DFT results

At the r²SCAN level, orthorhombic Au$_4$ZnAl$_2$ (Pbam) shows a formation energy of -0.28 eV/atom.